Calculations on BiPd3O6 (No. 65) with r²SCAN yield a unit-cell volume of 247.8 Å³ and a number of formula units Z of 2.